Simulation summary

| formula | space group | functional | remark | result |
|---|---|---|---|---|
| TlScSnS3 | Cmcm | r²SCAN+rVV10 | - | unit cell volume 639.1 Å³; number of formula units Z 4 |
| NaAlSn2O6 | R3 | SCAN | - | unit cell volume (hexagonal axes, Z = 3) 334.0 Å³ |
| PbTiO4 | I41/a | r²SCAN+rVV10 | - | unit cell volume (24 atoms) 274.3 Å³ |
| tetragonal LiYO₂ | I4₁/amd | DFT-r2SCAN | - | unit cell volume (16 atoms) 204.2 Å³; volume per atom 12.76 Å³ |
| VCo | P2/m | DFT (LDA) | - | unit cell volume (Z = 3) 66.05 Å³ |
| Ca₂ZnP₂ | I4/mmm | PBEsol+D3(BJ) | - | unit cell volume 239.7 Å³; number of atoms in the cell 10 |
| Mn₃Fe₃Co₂Pt₂ | P4mm | BEEF-vdW | doubtful: it relaxed to a cell whose proportions differ from the given one's by over 8% | unit cell volume 130.8 Å³; number of atoms in the cell 10 |
| CrMnTe₂ | P4/mmm | PET-OMat-S (machine-learned potential) | - | unit cell volume (Z = 1) 94.56 Å³; volume per atom 23.64 Å³ |
| Sc₂ON | R3̄m | DFT-r2SCAN | - | unit cell volume (hexagonal axes) 134.0 Å³; number of formula units Z 3; volume per atom 11.17 Å³ |
| B2 MgAu | - | DFT-PBEsol | - | unit cell volume 34.67 Å³; number of formula units Z 1 |
| ordered Sc₀.₇₅Al₀.₂₅N | P2/c | MACE-MPA-0 (machine-learned potential) | - | unit cell volume 172.1 Å³; number of atoms in the cell 16 |
| Ag₂Hg₂P₂Se₅S₃ | P1 | DFT-PBEsol | - | unit cell volume (14 atoms) 322.6 Å³ |
| body-centered cubic molybdenum | - | DFT-PBE | - | unit cell volume (2 atoms) 31.48 Å³ |
| ordered Hf₀.₁₂₅Zr₀.₈₇₅O₂ | P1 | DFT-r2SCAN | - | unit cell volume (24 atoms) 272.6 Å³ |
| anhydrite (calcium sulfate) | - | DFT-r2SCAN | - | unit cell volume 304.6 Å³; number of atoms in the cell 24; volume per atom 12.69 Å³ |
| SrCa₂Mn₂O₇ | I4/mmm | DFT-r2SCAN | - | unit cell volume 270.7 Å³; number of formula units Z 2 |
| Ni5Pd3 | P4/mmm | DFT-r2SCAN | - | unit cell volume (Z = 1) 98.16 Å³ |
| Zr₂TiZn₃ | P4/mmm | r²SCAN+SOC | - | unit cell volume 103.7 Å³; number of formula units Z 1 |
| Ti2Se3Te | R3m | rVV10 | - | unit cell volume (hexagonal axes) 433.4 Å³; number of formula units Z 3 |
| RbKH₂I₄ | I422 | AM05 | - | unit cell volume (16 atoms) 611.6 Å³ |
| Tl3PbU3Se8 | R-3m | r²SCAN+rVV10 | - | unit cell volume (hexagonal axes) 1403 Å³; number of formula units Z 3 |
| Ga₂(NH₂)F₅ | P1 | r²SCAN+rVV10 | - | unit cell volume 95.90 Å³; number of atoms in the cell 10 |
| ZrNb2 | P63/mmc | DFT-r2SCAN | - | unit cell volume 240.5 Å³; number of formula units Z 4; volume per atom 20.04 Å³ |
| AgAuSn8 | C222 | r²SCAN+SOC | - | unit cell volume (20 atoms) 511.5 Å³ |
| NiPtSn2 | P-3m1 | r²SCAN-L | - | unit cell volume (Z = 1) 75.90 Å³ |
| LaPt | P6₃/mmc | MACE-MPA-0 (machine-learned potential) | - | unit cell volume 108.7 Å³; number of atoms in the cell 4 |
| Cs3Zr2I9 | P63/mmc | r²SCAN+rVV10 | - | unit cell volume 1191 Å³; number of formula units Z 2; volume per atom 42.52 Å³ |
| Hf₅C₄N | R3̄m | DFT-PBEsol | - | unit cell volume (hexagonal axes, Z = 3) 362.8 Å³ |
| NbRuIr₂ | P4/mmm | DFT-PBEsol | - | unit cell volume 57.95 Å³; number of atoms in the cell 4; volume per atom 14.49 Å³ |
| CsTl2Bi | Fm-3m | DFT-PBE | - | unit cell volume (16 atoms) 606.7 Å³ |
| half-Heusler NbRuSb | F4̄3m | DFT (LDA) | - | unit cell volume (Z = 4) 225.6 Å³ |
| V₂O₃ (vanadium sesquioxide) | Pna2₁ | r²SCAN+U | - | unit cell volume 427.6 Å³; number of atoms in the cell 40 |